| Formula | Symmetry | Case | Theory | Remark | Result |
|---|---|---|---|---|---|
| ordered SrCaMgAs₀.₅P₁.₅ | Cm, monoclinic | +1.5% shear strain between [001] and [010] | GGA-PBEsol | - | total energy per atom referenced to zero strain 0.685 meV/atom; tangential stress 0.597 GPa |
| dilithium sulfide (Li₂S) | Pnma, orthorhombic | -1.5% biaxial strain in the (100) plane | r²SCAN | - | total energy per atom referenced to zero strain 2.155 meV/atom; mean in-plane stress σ_∥ (positive = tensile) -1.661 GPa |
| lead metastannate (PbSnO₃) | I4/mcm, tetragonal | +1.5% biaxial strain in the (001) plane, other dimensions held | r²SCAN | - | total energy per atom referenced to zero strain 6.278 meV/atom; mean in-plane stress σ_∥ (positive = tensile) 5.146 GPa |
| B20 cobalt monosilicide | - | -2.4% uniaxial strain along [110] | PET-OMat-S (machine-learned potential) | - | total energy per atom referenced to zero strain 6.165 meV/atom; uniaxial tensile stress (negative in compression) -7.762 GPa |
| Ag₃Cd₂BiO₆ | C2/m, monoclinic | -3% biaxial strain in the (010) plane | HSE | - | total energy per atom referenced to zero strain 19.95 meV/atom; mean in-plane stress σ_∥ (positive = tensile) -6.864 GPa |
| HfTi3Mo2Pt2 | I4mm | +2.4% biaxial strain in the (110) plane, other dimensions held | PET-OMat-S (machine-learned potential) | - | total energy per atom referenced to zero strain 21.04 meV/atom; mean in-plane stress σ_∥ (positive = tensile) 8.128 GPa |
| Ca₂SnSe₂S | Imm2, orthorhombic | +1.5% biaxial strain in the (001) plane | MACE-MPA-0 (machine-learned potential) | - | total energy per atom referenced to zero strain 3.207 meV/atom; mean in-plane stress σ_∥ (positive = tensile) 1.277 GPa |
| ordered Cd₀.₅Hg₀.₅S | P3m1, trigonal | +2.4% biaxial strain in the (0001) plane | LDA | - | total energy per atom referenced to zero strain 8.352 meV/atom; mean in-plane stress σ_∥ (positive = tensile) 2.391 GPa |
| TiNi₂Si₆ | P3̄m1, trigonal | -3% biaxial strain in the (0001) plane, other dimensions held | r²SCAN | doubtful | total energy per atom referenced to zero strain 32.10 meV/atom |
| Ba₄PbO₅ | I4, tetragonal | +3% biaxial strain in the (001) plane | SCAN+rVV10 | - | total energy per atom referenced to zero strain 14.57 meV/atom; mean in-plane stress σ_∥ (positive = tensile) 3.776 GPa |
| YScV₂O₈ | I4̄, tetragonal | +1.5% biaxial strain in the (001) plane, other dimensions held | MS-PBEl | - | total energy per atom referenced to zero strain 4.780 meV/atom; mean in-plane stress σ_∥ (positive = tensile) 4.985 GPa |
| Ru₂PtNi | Cmmm, orthorhombic | +0.8% biaxial strain in the (100) plane | MACE-MPA-0 (machine-learned potential) | - | total energy per atom referenced to zero strain 2.584 meV/atom; mean in-plane stress σ_∥ (positive = tensile) 3.722 GPa |